Simulation summary

MACE-MPA-0 (machine-learned potential) gives C1b NiMnSb a cell volume of 207.7 Å³ and a number of atoms in the cell of 12.
SevenNet-l3i5 (machine-learned potential) predicts that Sr3Lu2Ag2O5Se2 (space group I4/mmm) has a unit-cell volume of 519.4 Å³ and a number of atoms in the cell of 28.
PBEsol gives Al5N2P2Bi (space group I-4m2) a unit-cell volume of 347.6 Å³ and a number of atoms in the cell of 20.
r2SCAN+rVV10 predicts that Bi8Ge7NbTe20 (space group Cm) has a conventional cell volume of 2246 Å³, a number of formula units Z of 2 and a volume per atom of 31.20 Å³.
SevenNet-0 (machine-learned potential) gives TaTiW2 (space group F-43m) a cell volume (16 atoms) of 265.8 Å³.
r2SCAN+rVV10 gives CsRbSnTeSe2 (space group C2/m) a cell volume V of 974.9 Å³ and a number of atoms in the cell of 24.
PBEsol predicts that GaSn (space group C2/m) has a cell volume V of 90.94 Å³ and a number of formula units Z of 2.
PBE gives PuRh3 (space group Pm-3m) a unit-cell volume of 65.84 Å³, a number of atoms in the cell of 4 and a volume per atom of 16.46 Å³.
r2SCAN+U gives PbNiTeO6 (space group R3) a unit-cell volume (hexagonal axes, Z = 3) of 380.4 Å³.
PET-OMAD-S (machine-learned potential) gives tetragonal zircon BiVO4 (space group I41/amd) a unit cell volume of 341.1 Å³, a number of atoms in the cell of 24 and a volume per atom of 14.21 Å³.
r²SCAN predicts that Cs3MgF5 (space group P4/mmm) has a cell volume of 183.3 Å³ and a number of formula units Z of 1.
r²SCAN predicts that Sc6PdSi2 (space group P-62m) has a cell volume (Z = 1) of 184.5 Å³.